DFT results

[r2SCAN] cubic BaPt4Ge12 (Im-3): shear modulus = 18.1 GPa, Young's modulus E = 51.4 GPa, transverse contraction ratio = 0.42, density = 8.97 g cm⁻³, bulk modulus = 109 GPa, universal anisotropic index = 2.5
[r2SCAN] CsHg (P-1): shear modulus = 2.8 GPa, Young's modulus E = 7.4 GPa, transverse contraction ratio = 0.33, density = 5.67 g cm⁻³, bulk modulus = 7.3 GPa, universal anisotropic index = 1.6; vs experiment: density 5.91 g/cm³ (KHg type, triclinic)
[r2SCAN] monoclinic ordered Cs1.5K0.5HfO3 (P2_1/m): shear modulus = 21 GPa, Young's modulus E = 54 GPa
[r2SCAN+rVV10] cubic CaLa3Te4 (Pm-3m): shear modulus = 28 GPa, Young's modulus E = 73 GPa
[r2SCAN] NdMn2Ge2 (I4/mmm): shear modulus = 55.6 GPa, Young's modulus E = 136 GPa, transverse contraction ratio = 0.23, density = 6.98 g cm⁻³, bulk modulus = 82.6 GPa, universal anisotropic index = 0.02
[r2SCAN+U] triclinic V6(PO4)4(OH)3F (P1): shear modulus = 63 GPa, Young's modulus E = 159 GPa
[r2SCAN] Cu2ZnGeTe4 (I-42m): shear modulus = 26 GPa, Young's modulus E = 68 GPa
[r2SCAN] Sr2GaGe3 (Cm): shear modulus = 36.5 GPa, Young's modulus E = 88.3 GPa, transverse contraction ratio = 0.21, density = 5.07 g cm⁻³, bulk modulus = 49.6 GPa, universal anisotropic index = 0.89
[r2SCAN+rVV10] orthorhombic LaPdSb3 (Pbcm): shear modulus = 37.3 GPa, Young's modulus E = 95.9 GPa, transverse contraction ratio = 0.29, density = 7.79 g cm⁻³, bulk modulus = 74.3 GPa, universal anisotropic index = 0.13
[r2SCAN] rhombohedral MgPd2In4 (R-3m): shear modulus = 19.3 GPa, Young's modulus E = 52.7 GPa, transverse contraction ratio = 0.36, density = 7.26 g cm⁻³, bulk modulus = 64.1 GPa, universal anisotropic index = 0.60
[r2SCAN] monoclinic Ca2IrZn2 (C2/m): shear modulus = 21.1 GPa, Young's modulus E = 55.5 GPa, transverse contraction ratio = 0.31, density = 5.98 g cm⁻³, bulk modulus = 49.2 GPa, universal anisotropic index = 0.75
[r2SCAN] tetragonal Sr2Ir4Ga3Sn (P-4m2): shear modulus = 39.3 GPa, Young's modulus E = 106 GPa, transverse contraction ratio = 0.35, density = 10.7 g cm⁻³, bulk modulus = 119 GPa, universal anisotropic index = 0.14